DFT results

compound; symmetry; method; result
Ru2LaGeSi; I4mm; DFT-r2SCAN; "energy above the ground-state hull 0.0 meV per atom; cohesive energy 5.86 eV per atom; DOS at E_F 0.38 per eV per atom; γ_band 4.50 mJ/(mol K²); mass per unit volume 8.01 g cm⁻³"
Bi5Ga2Ba5; C2/m; r2SCAN+rVV10; "energy above the ground-state hull 71 meV per atom; cohesive energy 3.39 eV per atom; DOS at E_F 0.43 per eV per atom; γ_band 12.2 mJ/(mol K²); mass per unit volume 6.99 g cm⁻³; ΔE_f with SOC -0.891 eV per atom"
CaYSe2; P4/mmm; DFT-r2SCAN; "lowest zone-center optical phonon frequency (negative if imaginary) 87.95 cm⁻¹; average linear thermal expansion coefficient at 300 K 13.11 10⁻⁶/K; basal-plane linear expansion coefficient α_⊥ at 300 K 13.07 10⁻⁶/K; linear thermal expansion coefficient parallel to the c axis at 300 K 13.19 10⁻⁶/K; overall Grueneisen parameter (T = 300 K) 1.666; isobaric heat capacity at 300 K 97.88 J/(mol K)"
InPtPd3; P-1; DFT-r2SCAN; "energy above the ground-state hull 15 meV per atom; cohesive energy 4.47 eV per atom; DOS at E_F 0.48 per eV per atom; γ_band 5.70 mJ/(mol K²); mass per unit volume 13.21 g cm⁻³; ΔE_f with SOC -0.386 eV per atom"